Q: What does LDA give for Ba₃CaFe₂O₉ in P-3m1?
A: The net magnetic moment is 0.00 μB per formula unit.

Task: estimate the r2SCAN+D3 result for B20 MnSi in P213.
Answer: magnetic moment per formula unit 2.01 μB

Q: What does r2SCAN+rVV10 give for Cs₂PdTeSe in Imm2?
A: The net magnetic moment per formula unit is 0.00 μB.

Q: What does r2SCAN+rVV10 give for Rb₂AsTe₃ in P-1?
A: The net moment is 0.00 μB/formula unit.

Task: estimate the r2SCAN+rVV10 result for HfGeTe₄ in Cmc2₁.
Answer: total spin moment per formula unit 0.00 μB

Q: What does LDA+SOC give for La₂Cr₄Si₃GeC₂ in I4mm (remark: another spin order may be lower)?
A: The total spin moment per formula unit is 0.55 μB.

Q: What does r2SCAN give for Fe₂PdPt₅ in I4/mmm (remark: not the ground state)?
A: The magnetic moment per formula unit is 9.41 μB.

Task: estimate the PBE result for Na₂ZnH₄ in Fddd.
Answer: magnetic moment 0.00 μB/formula unit

Task: estimate the r2SCAN result for CoIn₂F₈ in P2₁/c (remark: another spin order may be lower).
Answer: total magnetic moment per formula unit 3.00 μB

Q: What does HSEsol give for Mn₂Se₃ in R-3?
A: The net moment per formula unit is 0.03 μB.

Q: What does r2SCAN+rVV10 give for Y₇S₈ in Fm-3m?
A: The total magnetic moment is 0.00 μB per formula unit.

Q: What does r2SCAN give for PbCdF4 in I41/amd?
A: The net moment is 0.00 μB/formula unit.

Task: estimate the r2SCAN result for VFeRuGe in F-43m.
Answer: net moment per formula unit 0.00 μB

Q: What does r2SCAN give for K2Pt3S4 in Fmmm?
A: The magnetic moment is 0.00 μB per formula unit.

Q: What does r2SCAN give for MnFeGe in P3m1 (remark: the magnetic order is undecided)?
A: The total magnetic moment per formula unit is 5.93 μB.

Task: estimate the r2SCAN result for Y5PdSe4 in C2/m.
Answer: magnetic moment 0.00 μB per formula unit